Calculated properties

Boltzmann equation in PET-MAD, on a structure that the potential relaxed and DFT didn't predicts that tetragonal CaBeSi in P4/nmm (temperature: 300) has a coherence (tunnelling) conductivity normalised to total κL at 300 K (BTE, MLIP force constants) of 2.40 %, a fraction of the scattering of heat-carrying phonons arising from four-phonon (4ph) processes at 300 K in a Boltzmann transport calculation with a machine learning interatomic potential (MLIP) of 11.0 %, a Λ at κ_cum/κL = 0.5 (MLP-based phonon BTE, 300 K) of 26.5 nm, a MLIP lattice thermal conductivity in the a direction at 300 K from the phonon BTE of 9.23 W/m-K, a MLIP-based phonon thermal conductivity in the b direction at 300 K from Boltzmann transport theory of 9.23 W/m-K and a lattice thermal conductivity along [001] at 300 K obtained by solving the BTE with MLIP force constants of 4.96 W/m-K.
r2SCAN and r2SCAN+rVV10 gives orthorhombic TaOF₃ in Cmcm an electronic part of the relative permittivity (εel) of 3.10, an ε_ionic of 18.1, an index of refraction of 1.76, a birefringence of 0.258, a normal-incidence reflectance below the band gap of 0.076 and an electronic polarizability of 6.29 Å³ per formula unit.
r2SCAN+rVV10 gives non-crystalline Si₂₃.₁La₆.₉Zr₄.₅O₆₅.₅ (remark: a learned potential made the glass; this method failed its lab check; its conductivities tend to be low) an Allen–Feldman thermal conductivity κAF at T = 600 K of 0.813 W/m-K.
HSE predicts that cubic Ca₃Zn₃Te₂O₁₂ in Ia-3d has a calculated energy band gap of 4.30 eV.
r²SCAN gives a statistically disordered mixed crystal of Cu₀.₆₃₃Ag₀.₃₆₇AlO₂ in R-3m a formation energy from the elements of -2.24 eV/atom.
r²SCAN gives the (10-14) surface of CoAl2VO6 in R3 (remark: may be polar) a surface energy of 1.26 J m⁻².
r²SCAN gives monoclinic Ta₂V₃Si₄ in P2₁/c a Ta 5d PDOS at EF (states/eV/Ta atom) of 0.62, a V 3d PDOS at EF (states/eV/V atom) of 1.22 and a Si 3p PDOS at EF (states/eV/Si atom) of 0.082.
r2SCAN+rVV10 gives the (101) surface of PdSiSe3 in C2/m a surface energy of 0.19 J m⁻².